Simulation summary

formula	space group	case	functional	remark	result	experimental value
La₁₀Si₃Sb₃	P6̄2m, #189	-	r2SCAN	metallic, and in good metals electrons carry most of the heat	ratio of bulk modulus to shear modulus 1.83; longitudinal sound velocity 3.89 km/s; transverse wave speed cT 2.18 km/s; mean acoustic wave velocity 2.43 km/s; ΘD 228 K; minimum lattice thermal conductivity 0.46 W/mK	-
Mo₅Ta	Cmmm, #65	-	r2SCAN	-	5d-projected local density of states at the Fermi level per eV per tantalum atom 0.25; 4d-projected local density of states at the Fermi level per eV per molybdenum atom 0.42	-
CrB-type TaB(010)/hexagonal Ru(0001) interface	-	-	r2SCAN+rVV10	-	work of interfacial separation 5.98 J m⁻²; minimum interfacial distance 2.14 angstrom; work function of TaB minus that of Ru -0.190 eV	-
InCsTe₂	I4̄2d, #122	-	r2SCAN	-	shear modulus of elasticity 7 GPa; modulus of elasticity in tension 18 GPa	-
ScZr2Sb2	P4/mbm	-	r2SCAN	-	scandium electric field gradient (Vzz) -1.98 ×10²¹ V/m²; (Vxx − Vyy)/Vzz at the Sc site 0.00; modulus of the scandium nuclear quadrupole coupling e²Qq/h 10.5 MHz; highest Sc NQR frequency 2.26 MHz; zirconium electric field gradient (Vzz) -5.86 ×10²¹ V/m²; (Vxx − Vyy)/Vzz at the Zr site 0.10	-
Hg(NO₃)(OH) (mercury(II) hydroxide nitrate)	P2₁/c, #14	-	r2SCAN+rVV10	-	per-atom electron population of the occupied O(2p) states 4.7; occupied O 2p band centre relative to the VBM -3.34 eV	-
Ni₂HfSi₂	I4/mmm, #139	pressurized to 15 GPa	r2SCAN+rVV10	-	mean atomic volume 12.4 A^3/atom	-
C₂₂H₂₈CuN₂O₁₀	P1̄, #2	-	r2SCAN+SOC	-	Cu orbital magnetic moment (spin quantization axis along [−0.86 −0.32 1]) 0.024 μB; Cu orbital magnetic moment (spin quantization axis along [1 0.08 0.65]) 0.026 μB	-
OsB₂ (osmium diboride)	P6₃/mmc, #194	-	HSE06+D3	-	crystallographic density Dx 13.45 g/cm^3; energy relative to the most stable decomposition products 19 meV per atom	OsB2 (orthorhombic, Pmmn): density = 12.83 g/cm³ (theoretical density from lattice)
AlMnLa₂S₆	P2₁/c, #14	-	r2SCAN	-	average atomic basin volume of lanthanum from Bader analysis 20.1 Å3; average atomic basin volume of manganese from Bader analysis 10.4 Å3; average atomic basin volume of aluminum from Bader analysis 4.9 Å3; average atomic basin volume of sulfur from Bader analysis 25.9 Å3	-
Sr3In2	C2/c	-	r2SCAN	-	reflectivity (450 nm) 44 %; reflectivity (550 nm) 52 %; reflectivity (633 nm) 57 %; reflectivity (650 nm) 57 %	-
Au4H4SeS3	Cm	-0.8% biaxial strain in the (100) plane	r2SCAN+D3(BJ)-ATM	-	mean atomic volume 18.8 A^3/atom	-